O3W in Pbcm by hybrid DFT (HSE06) -> conventional cell volume (Z = 8) 443.8 Å³, volume per atom 13.87 Å³
MoSi4Ti in P4/mmm by DFT (r2SCAN) -> conventional cell volume 81.96 Å³, number of atoms in the cell 6
C14H12N2S4 in P-1 by rVV10 -> conventional cell volume (Z = 1) 351.4 Å³, volume per atom 10.98 Å³
ordered Mg0.5Hg0.25Zn0.25Te in P-4m2 by DFT-PBEsol -> conventional cell volume (8 atoms) 257.9 Å³, volume per atom 32.24 Å³
TeAsI in P21/m by DFT (LDA) -> conventional cell volume (6 atoms) 187.5 Å³
Sb2Zn in P21/c by r²SCAN+rVV10 -> conventional cell volume 731.5 Å³, number of atoms in the cell 24
Br6GdTl3 in C2 by r²SCAN+rVV10 -> conventional cell volume 759.6 Å³, number of atoms in the cell 20
ordered Si0.5Ge2.5C in P3m1 by rev-vdW-DF2 -> conventional cell volume (8 atoms) 132.5 Å³, volume per atom 16.57 Å³